| crystal | space group | method | result |
|---|---|---|---|
| HfPtAl2 | Cmcm, orthorhombic | r2SCAN meta-GGA | resistivity times mean free path along worst axis 19.8 ×10⁻¹⁶ Ω m² |
| Zr4In3 | P6/mmm, hexagonal | r2SCAN meta-GGA | resistivity times mean free path along worst axis 30.9 ×10⁻¹⁶ Ω m² |
| Ac2AuO2 | I4/mmm, tetragonal | r2SCAN meta-GGA | resistivity times mean free path along worst axis 183 ×10⁻¹⁶ Ω m² |
| HfPdCuAl | P-6m2, hexagonal | r2SCAN meta-GGA | resistivity times mean free path along worst axis 27.3 ×10⁻¹⁶ Ω m² |
| PdAuSb4 | P21/c | r2SCAN meta-GGA | resistivity times mean free path along worst axis 20.4 ×10⁻¹⁶ Ω m² |
| Ag5Au2Te4 | C2/m | r2SCAN+rVV10 | resistivity times mean free path along worst axis 232 ×10⁻¹⁶ Ω m² |
| Sc3Cu2Al7 | R-3m, rhombohedral | r2SCAN meta-GGA | resistivity times mean free path along worst axis 21.1 ×10⁻¹⁶ Ω m² |
| NbFe6Al6 | Immm, orthorhombic | r2SCAN meta-GGA | resistivity times mean free path along worst axis 22.3 ×10⁻¹⁶ Ω m²; spin polarisation of current -3 % |
| Ba2Zn2GeSi | P-6m2, hexagonal | r2SCAN meta-GGA | resistivity times mean free path along worst axis 153 ×10⁻¹⁶ Ω m² |
| LaYAu2Si2 | P-3m1, trigonal | r2SCAN meta-GGA | resistivity times mean free path along worst axis 59.3 ×10⁻¹⁶ Ω m² |
| Mg5PdPt6 | Immm | r2SCAN meta-GGA | resistivity times mean free path along worst axis 16.8 ×10⁻¹⁶ Ω m² |
| V10Si6C | P-31m, trigonal | r2SCAN meta-GGA | resistivity times mean free path along worst axis 14.8 ×10⁻¹⁶ Ω m²; spin polarisation of current -6 % |
| Mn4FeGe3 | P-31m, trigonal | r2SCAN meta-GGA | resistivity times mean free path along worst axis 28.8 ×10⁻¹⁶ Ω m²; spin polarisation of current 45 % |
| LaY2As3 | Immm, orthorhombic | r2SCAN+rVV10 | resistivity times mean free path along worst axis 156 ×10⁻¹⁶ Ω m² |
| Pd6AuAl | P4/mmm, tetragonal | r2SCAN meta-GGA | resistivity times mean free path along worst axis 9.13 ×10⁻¹⁶ Ω m² |
| RhPd3Pt4 | I4/mmm | r2SCAN meta-GGA | resistivity times mean free path along worst axis 7.08 ×10⁻¹⁶ Ω m²; spin polarisation of current 4 % |
| LaNiCu11 | C2/m, monoclinic | r2SCAN meta-GGA | resistivity times mean free path along worst axis 21.2 ×10⁻¹⁶ Ω m² |
| Hf3InC2 MAX phase | - | r2SCAN meta-GGA | resistivity times mean free path along worst axis 112 ×10⁻¹⁶ Ω m² |
| La2Ag3InGa4 | P-4m2, tetragonal | r2SCAN meta-GGA | resistivity times mean free path along worst axis 28.3 ×10⁻¹⁶ Ω m² |
| CaSnP | P4/nmm, tetragonal | r2SCAN+rVV10 | resistivity times mean free path along worst axis 82.2 ×10⁻¹⁶ Ω m² |
| Y6Sn2SbSe3 | C2/m | r2SCAN+rVV10 | resistivity times mean free path along worst axis 39.4 ×10⁻¹⁶ Ω m² |
| Sr2Ag2Sn | P4/mbm, tetragonal | r2SCAN meta-GGA | resistivity times mean free path along worst axis 36.0 ×10⁻¹⁶ Ω m² |
| Au2Zn3 | Fdd2, orthorhombic | r2SCAN meta-GGA | resistivity times mean free path along worst axis 15.4 ×10⁻¹⁶ Ω m² |
| Ag2Al5 | R-3m | r2SCAN meta-GGA | resistivity times mean free path along worst axis 9.91 ×10⁻¹⁶ Ω m² |
| VPd14Sn | P4/mmm | r2SCAN meta-GGA | resistivity times mean free path along worst axis 14.1 ×10⁻¹⁶ Ω m²; spin polarisation of current -12 % |
| TiNiAl2 | P4/mmm, tetragonal | r2SCAN meta-GGA | resistivity times mean free path along worst axis 13.7 ×10⁻¹⁶ Ω m² |
| Ti2Pt2In | P4/mbm, tetragonal | r2SCAN meta-GGA | resistivity times mean free path along worst axis 21.5 ×10⁻¹⁶ Ω m² |
| Sc3Ag2Ga3 | Cmcm | r2SCAN meta-GGA | resistivity times mean free path along worst axis 21.0 ×10⁻¹⁶ Ω m² |
| Mn3Se4 | P-1 | r2SCAN meta-GGA | resistivity times mean free path along worst axis 320 ×10⁻¹⁶ Ω m² |
| LaMg2Rh2 | P4/mbm, tetragonal | r2SCAN meta-GGA | resistivity times mean free path along worst axis 25.2 ×10⁻¹⁶ Ω m² |
| HfNiRuZn | Pmmm, orthorhombic | r2SCAN meta-GGA | resistivity times mean free path along worst axis 37.6 ×10⁻¹⁶ Ω m² |
| Sr2NiCu3 | Fmmm | r2SCAN meta-GGA | resistivity times mean free path along worst axis 24.7 ×10⁻¹⁶ Ω m² |